cubic C₂₇Si₂₆Sn (No. 216)
functional: r²SCANh
unit cell volume: 2259 Å³
number of atoms in the cell: 216

orthorhombic AgAu₃Bi₂In₂ (No. 25)
functional: DFT-PBEsol
cell volume V: 175.4 Å³
number of formula units Z: 1

Nb4AlC2As (P-6m2)
functional: DFT-r2SCAN
unit cell volume: 116.1 Å³
number of atoms in the cell: 8

C12H10Br2N2Zn (P-1)
functional: r²SCAN+rVV10
cell volume V (Z = 2): 630.2 Å³

beta-Ge3N4 (P63/m)
functional: DFT-r2SCAN
unit-cell volume (14 atoms): 173.1 Å³

tetragonal Ag₅Pt₂ (No. 139)
functional: r²SCAN+SOC
volume of the unit cell: 231.7 Å³
number of formula units Z: 2

orthorhombic AlCs₂LiSb₂ (No. 72)
functional: r²SCAN+rVV10
unit-cell volume (Z = 4): 818.4 Å³

Zn2Cd2S2SeTe (Pm)
functional: DFT-PBEsol
unit-cell volume (8 atoms): 198.5 Å³
volume per atom: 24.81 Å³

HgNi (Pm-3m)
functional: PET-MAD-S 1.6 (machine-learned potential)
unit cell volume (Z = 1): 30.15 Å³

LaPrFeN2 (Pnma)
functional: DFT-r2SCAN
unit cell volume: 346.4 Å³
number of atoms in the cell: 20

tetragonal Be₂HgS₄Zn (No. 111)
functional: DFT-HSE06
unit cell volume: 145.7 Å³
number of formula units Z: 1

trigonal Pd₂SbTe₃ (No. 164)
functional: HISS
cell volume: 289.4 Å³
number of formula units Z: 2
volume per atom: 24.11 Å³